With r2SCAN, we obtain for CaSc2HfO6 (R3) a strongest infrared line of 327 cm-1, a strongest infrared line's intensity of 2035 km/mol, a total infrared intensity of 10367 km/mol and a highest polar longitudinal frequency of 705 cm-1.
With r2SCAN, we obtain for Cd2Na4Si3O10 (#15) a mean phonon frequency (Na) of 202 cm-1, a mean phonon frequency (Cd) of 128 cm-1, a mean phonon frequency (Si) of 582 cm-1 and a mean phonon frequency (O) of 476 cm-1.
Calculations on Pd5ZrP (#123) with r2SCAN yield an interband ε2 (3 eV) of 15 and an interband ε2 (5 eV) of 9.9.
Calculations on marcasite-type OsP2 (at 600 K) with r2SCAN yield a median free path (heat carriers) of 72 nm, a median speed (heat carriers) of 3.7 km/s and a median lifetime (heat carriers) of 18 ps.
Calculations on AuSrSi (#198) with r2SCAN yield a states at Fermi level with spin-orbit coupling of 0.21 per eV per atom.
With r2SCAN, we obtain for GaAgTi4C2 (#194) a colour CIELAB (L*) of 73, a colour CIELAB (a*) of -3, a colour CIELAB (b*) of 0.00 and a colour CIELAB (C*) of 3.
Calculations on CuAg2AsO4 (#1) with r2SCAN (remark: signs depend on the cell's orientation) yield a piezoelectric strain coefficient (d21) of -11.1 pC/N, a piezoelectric strain coefficient (d22) of 4.9 pC/N, a piezoelectric strain coefficient (d23) of 8.5 pC/N, a piezoelectric strain coefficient (d24) of -3.8 pC/N, a piezoelectric strain coefficient (d25) of 9.6 pC/N and a piezoelectric strain coefficient (d26) of -4.3 pC/N.
Calculations on Bi2TbTl3S6 (#12) with r²SCAN+rVV10 (remark: 4f levels left out) yield an energy above hull of 0.0 meV/atom, a density of 7.22 g/cm³ and a formation energy with spin-orbit coupling of -0.835 eV/atom.
With HSE06, we obtain for Sn2MnF6 (#15) an electronic permittivity of 2.65, a refractive index of 1.63, a birefringence of 0.038, a reflectance below the gap of 0.057 and an electronic polarisability of 13.8 Å³ per formula unit.
With r2SCAN, we obtain for Na3MnNp2N6 (C2/m) a cohesive energy of 4.53 eV/atom, a density of 7.07 g/cm³ and a formation energy with spin-orbit coupling of -0.913 eV/atom.
Calculations on CeNaBrCl4 (#12) with r²SCAN+rVV10 yield a band centre from the valence band top (filled shells, Cl 3p) of -1.30 eV.
With HSE06, we obtain for Cr on Zn's site in LaYZn2As2O2 (P4mm) a transition level above valence band (0/-1) of 0.69 eV and a transition level below conduction band (0/-1) of 0.88 eV.
Calculations on Al2GeSe (I-42d) with PBEsol, with HSE06's band energies yield a weighted electron mobility, the mobility times the density-of-states mass to the power 3/2 of 120 cm²/(V s), a weighted hole mobility, the mobility times the density-of-states mass to the power 3/2 of 160 cm²/(V s), a hole mobility in the basal plane, where the crystal is tetragonal, trigonal or hexagonal of 61 cm²/(V s), an electron mobility along c, where the crystal is tetragonal, trigonal or hexagonal of 290 cm²/(V s) and an ambipolar mobility of 91 cm²/(V s).
Calculations on GaNi6Zr2 (#164) with r2SCAN yield a resistivity times mean free path along worst axis of 16.7 ×10⁻¹⁶ Ω m².
Calculations on AgTl2CsI4 (#63) with r²SCAN+rVV10 yield a mean Bader basin volume (Cs) of 41.8 Å³, a mean Bader basin volume (Tl) of 33.0 Å³, a mean Bader basin volume (Ag) of 25.0 Å³ and a mean Bader basin volume (I) of 51.9 Å³.
Calculations on Cr3GaZn2Te8 (#166) (at 300 K) with r²SCAN+rVV10 yield a lattice thermal conductivity of 5.4 W/(m K), an isotopically pure lattice thermal conductivity of 5.5 W/(m K), a lattice thermal conductivity in 100 nm grains of 2.5 W/(m K), a lattice thermal diffusivity of 3.6 mm²/s, an isochoric heat capacity of 1.50 MJ/(m³ K) and a heat capacity weighted anharmonic linewidth percent of frequency of 1.2.